compound & space group & method & theoretical electronic band gap E$_{g}$ with SOC included [eV] \\
\hline
Ir$_{2}$SnSb & Pmc2$_{1}$ & r2SCAN & 0.00 \\
TlAc$_{3}$O$_{3}$ & C2/m & r2SCAN+rVV10 & 0.00 \\
GdZnSn$_{2}$ & P4/nmm & r2SCAN & 0.00 \\
La$_{4}$RhAgAu$_{2}$ & R$\bar{3}$m & r2SCAN & 0.00 \\